Simulation summary

r²SCAN+rVV10 predicts that Y₈GeTe₃S₃ in R-3m has a Vzz at the S nucleus of -0.72 ×10²¹ V/m², an EFG asymmetry (S) of 0.87, a S quadrupolar coupling magnitude of 1.21 MHz and a highest NQR transition frequency for S of 0.679 MHz.

r²SCAN gives Sc₂Rh₃Ir₃B₄ in P2/m a Vzz at the Sc nucleus of -0.43 ×10²¹ V/m², an EFG asymmetry (Sc) of 0.24, a Sc quadrupolar coupling magnitude of 2.27 MHz and a highest NQR transition frequency for Sc of 0.484 MHz.